DFT results

tetragonal silver selenogallate (AgGaSe₂) [P4̄m2] by r²SCAN+rVV10 and r²SCAN -> mean electronic permittivity 8.34; vs observed: AgGaSe2 (I-42d): electronic permittivity = 6.8 (298 K)
monoclinic K₃Pr(PO₄)₂ [P2₁/m] by r2SCAN meta-GGA -> mean electronic permittivity 2.73